First-principles data

We ran r²SCAN+D4 on brucite Mg(OH)2 (P-3m1) and found that its highest vibrational frequency at Γ including longitudinal-transverse optical splitting is 3857 cm⁻¹.

When zirconium silicon sulfide (ZrSiS) (P4/nmm, No. 129) is calculated with LAK (remark: the same as without the splitting, since it is a metal in LAK), the highest vibrational frequency at Γ including longitudinal-transverse optical splitting is 344 cm⁻¹.

We ran BLYP on Sr-122 (SrFe2As2) (I4/mmm, No. 139) (remark: the same as without the splitting, since it is a metal in BLYP) and found that its highest vibrational frequency at Γ including longitudinal-transverse optical splitting is 248 cm⁻¹.

When rutile zinc fluoride (P4_2/mnm, No. 136) is calculated with r2SCAN, the highest vibrational frequency at Γ including longitudinal-transverse optical splitting is 521 cm⁻¹.

When 1T-ZrS2 (P-3m1) is calculated with B3LYP (remark: it relaxed far from the starting structure), the highest vibrational frequency at Γ including longitudinal-transverse optical splitting is 342 cm⁻¹.

When V2GeC (P63/mmc) is calculated with RPBE (remark: the same as without the splitting, since it is a metal in RPBE), the highest vibrational frequency at Γ including longitudinal-transverse optical splitting is 660 cm⁻¹.